DFT results

PdPtAgS3 (C2/m)
functional: hybrid DFT (HSE06)
volume of the conventional unit cell: 455.1 Å³
number of atoms in the cell: 24

NaGe30MoTe8Se24 (R3m)
functional: r²SCAN+rVV10
conventional cell volume (hexagonal axes): 4662 Å³
number of atoms in the cell: 192

Y4MgAg (P4/mmm)
functional: r²SCAN+SOC
volume of the unit cell: 171.2 Å³
number of atoms in the cell: 6
volume per atom: 28.54 Å³

MoTe2 (R32)
functional: r²SCAN+D4
unit cell volume (hexagonal axes): 6365 Å³
number of atoms in the cell: 234

TiIrSi (P-6m2)
functional: DFT (r2SCAN)
cell volume V: 43.00 Å³
number of atoms in the cell: 3

SrNi2Si (R-3m)
functional: DFT (r2SCAN)
unit cell volume (hexagonal axes, 12 atoms): 219.4 Å³
volume per atom: 18.28 Å³

SnGeO4 (P2/c)
functional: DFT (r2SCAN)
unit cell volume: 125.3 Å³
number of formula units Z: 2

TlVF8 (Amm2)
functional: WC
volume of the unit cell: 274.1 Å³
number of formula units Z: 2
volume per atom: 13.70 Å³

AlSbI5 (C2)
functional: r²SCAN+D4
volume of the unit cell: 1263 Å³
number of formula units Z: 4

Laves phase RbBi2
functional: rev-vdW-DF2
volume of the unit cell (Z = 8): 877.9 Å³
volume per atom: 36.58 Å³

VFeB6 (Pmmn)
functional: DFT (r2SCAN)
unit cell volume: 119.7 Å³
number of atoms in the cell: 16

InGa2AlP4 (Amm2)
functional: GFN1-xTB (tight binding)
unit cell volume: 731.6 Å³
number of formula units Z: 4

GeSi3 (P-4m2)
functional: DFT (LDA)
unit cell volume: 80.25 Å³
number of atoms in the cell: 4
volume per atom: 20.06 Å³

foordite (SnNb2O6)
functional: HISS+SOC
conventional cell volume (Z = 4): 459.8 Å³

MgAlBO4 (I-4)
functional: DFT (r2SCAN)
unit-cell volume: 142.0 Å³
number of atoms in the cell: 14
volume per atom: 10.14 Å³

TiWO5 (I4mm)
functional: DFT (PBE)
unit-cell volume: 245.6 Å³
number of formula units Z: 2
volume per atom: 17.54 Å³

diopside (CaMgSi2O6) (C2/c)
functional: HSEsol
volume of the unit cell (40 atoms): 431.6 Å³

CSi3 (P3m1)
functional: DFT (LDA)
cell volume V: 56.57 Å³
number of atoms in the cell: 4

Na2OsF7 (P-3)
functional: DFT (r2SCAN)
unit cell volume (Z = 8): 1286 Å³

Y3SbO6 (R-3)
functional: DFT (r2SCAN)
unit-cell volume (hexagonal axes, Z = 6): 910.7 Å³

Mg3HgSTe3 (Pmm2)
functional: PET-MAD-S 1.6 (machine-learned potential)
unit cell volume: 251.0 Å³
number of formula units Z: 1

Al5N2P2As (Imm2)
functional: DFT (PBEsol)
unit cell volume: 320.3 Å³
number of atoms in the cell: 20

Cd2Zn3S3Se2 (R3m)
functional: DFT (PBEsol)
volume of the unit cell (hexagonal axes): 681.5 Å³
number of formula units Z: 3
volume per atom: 22.72 Å³

Nb2TaV2Al (C2/m)
functional: DFT (r2SCAN)
volume of the unit cell: 194.0 Å³
number of atoms in the cell: 12

TiVNi6 (Cmmm)
functional: SevenNet-0 (machine-learned potential)
unit cell volume (16 atoms): 183.4 Å³

BaO (F-43m)
functional: BLYP
cell volume V (Z = 4): 220.8 Å³

HfSi2C3 (Imm2)
functional: DFT (r2SCAN)
volume of the conventional unit cell: 144.2 Å³
number of formula units Z: 2
volume per atom: 12.01 Å³

HgZn6S7 (R3m)
functional: DFT (PBEsol)
volume of the unit cell (hexagonal axes, Z = 3): 841.5 Å³

Ti2CO2 (I-4m2)
functional: DFT (LDA)
volume of the unit cell (10 atoms): 118.0 Å³

CuInTe2 (P3m1)
functional: DFT (PBE)
cell volume V: 125.1 Å³
number of formula units Z: 1

WPtS2Se2 (C2/m)
functional: rVV10
remark: doubtful: it relaxed to a cell whose proportions differ from the given one's by over 8%
volume of the conventional unit cell: 251.0 Å³
number of formula units Z: 2

Ca3B2O4F4 (C2)
functional: r²SCAN+rVV10
cell volume V: 315.1 Å³
number of atoms in the cell: 26